Q: What does r²SCAN give for Sr2MgAg6 (P-3m1)?
A: The atomic volume is 23.2 Å³ per atom.